Q: What does optB88-vdW give for orthorhombic PbSnS2 (#38) (biaxial ε_∥ = +1%, (001) plane) (remark: doubtful: the k-points may have missed a band edge, or a crossing of bands)?
A: The calculated smallest direct gap is 1.220 eV.

Q: What does DFT (r2SCAN) give for monoclinic EuYGe2O7 (#5)?
A: The other spins edge below the valence band top is 0.45 eV and the other spins edge above the conduction band bottom is 3.69 eV.

Task: estimate the DFT (r2SCAN) result for the 193Ir Mössbauer spectrum of Y3MgRhIr2In2 (Amm2).
Answer: isomer shift against Ir metal (Ir) 1.64 mm/s

Task: estimate the HSEsol result for tetragonal SmIr2Sn2 (#139).
Answer: volume 21.5 Å³/atom

Task: estimate the DFT (r2SCAN) result for tetragonal SrCuAl (#129).
Answer: resistivity times mean free path along worst axis 30.7 ×10⁻¹⁶ Ω m²

Q: What does DFT (r2SCAN) give for monoclinic Rh2PtB2 (#9)?
A: The interband ε2 (0.5 eV) is 99, the interband ε2 (0.75 eV) is 37, the interband ε2 (1 eV) is 28, the interband ε2 (1.25 eV) is 23, the interband ε2 (1.5 eV) is 23 and the interband ε2 (2 eV) is 15.

Q: What does r2SCAN + SOC give for rhombohedral SrLaAsTe (#160)?
A: The valence split off energy is 0.48 eV, the valence spin splitting is 0.00 meV, the conduction spin splitting is 0.00 meV and the conduction spin splitting coefficient α is 0.18 eV Å.

Q: What does DFT (r2SCAN) give for hexagonal LaRhAs (#187)?
A: The bulk modulus is 109 GPa.

Q: What does HSE06 with r2SCAN's spin-orbit shift give for monolayer LaOI stacked on monolayer SiH?
A: The calculated lower sheet's gap is 2.91 eV and the calculated upper sheet's gap is 4.50 eV.

Task: estimate the DFT (r2SCAN) result for tetragonal Sr2EuCu2NbO8 (#140).
Answer: effective density of valence states at 300 K 1.7e+20 per cm³, distance to the next valence band of its spin 0.00 eV and distance to the valence top of the other spin 0.01 eV

Task: estimate the DFT (r2SCAN) result for CdBePH (P3m1).
Answer: volume 13.5 Å³/atom

Task: estimate the DFT (r2SCAN) result for W2Ir2PtB5 (Imm2).
Answer: bulk modulus 307 GPa

Q: What does DFT (r2SCAN) give for monoclinic HfZr2Sn4Sb2 (#5)?
A: The plasma frequency is 3.85 eV, the rms Fermi velocity is 6.22 ×10⁵ m/s, the resistivity times mean free path is 23.0 ×10⁻¹⁶ Ω m², the lowest plasma frequency is 3.79 eV, the highest plasma frequency is 3.94 eV and the resistivity times mean free path along best axis is 21.4 ×10⁻¹⁶ Ω m².

Task: estimate the r2SCAN+U result for rhombohedral Sr3ScCrO6 (#167) (temperature: 300 K).
Answer: frequency below which heat is carried (50%) 92 cm-1 and frequency below which heat is carried (90%) 311 cm-1

Task: estimate the DFT (r2SCAN) result for monoclinic Ta2Nb3C4 (#12).
Answer: shear modulus 169 GPa, Young's modulus 417 GPa, Poisson ratio 0.24, density 10.4 g/cm³, hydrostatic bulk modulus 261 GPa and universal anisotropy index 0.19

Q: What does DFT (r2SCAN) give for Na4(O2)3 (R3c) (remark: the magnetic order is undecided)?
A: The magnetic moment is 0.10 μB/atom.

Q: What does TM give for tetragonal ordered Zr2Si0.75Ge0.25 (#89)?
A: The formation energy is -0.90 eV/atom.

Q: What does DFT (r2SCAN) give for monoclinic PrSc3S6 (#11)?
A: The distance to the next valence band is 0.33 eV.

Task: estimate the r2SCAN+DMFT at 600 K with a fixed double counting, paramagnetic result for hexagonal TiNb4Te8 (#194) (double counting: fixed, bands: r2scan, kelvin: 600).
Answer: paramagnet's gap by DMFT 0.0 eV, paramagnet's largest lasting local moment along one axis by DMFT 0.69 μB and largest instantaneous local moment along one axis by DMFT 1.74 μB

Q: What does DFT (r2SCAN) give for cubic CaPdAuSn (#216)?
A: The states at the Fermi level per eV per atom of its element (Ca 3d) is 0.30, the states at the Fermi level per eV per atom of its element (Pd 4d) is 0.25, the states at the Fermi level per eV per atom of its element (Au 5d) is 0.091, the states at the Fermi level per eV per atom of its element (Sn 5s) is 0.059 and the states at the Fermi level per eV per atom of its element (Sn 5p) is 0.56.

Task: estimate the r2SCAN+rVV10 result for tetragonal CaLa2MgN (#123).
Answer: elastic constant (C11) 106 GPa, elastic constant (C12) 38.7 GPa, elastic constant (C13) 34.8 GPa, elastic constant (C33) 72.3 GPa, elastic constant (C44) 38.1 GPa and elastic constant (C66) 37.8 GPa

Q: What does DFT (r2SCAN) give for hexagonal Ca3In4Ge2 (#189)?
A: The permittivity at 633 nm (ε1) is 2.5 and the permittivity at 633 nm (ε2) is 32.

Q: What does DFT (r2SCAN) give for a (110)-oriented surface of tetragonal LaSc2In3 (#123) (film thickness 10.2 Å)?
A: The mean distance to the nearest neighbour is 3.113 Å, the distance between the film's outermost nuclei is 8.177 Å and the shortest distance between two atoms is 3.008 Å.

Q: What does DD-r2SCANH with spin-orbit coupling give for trigonal SrPb2TeSe2 (#164)?
A: The calculated band gap is 1.18 eV.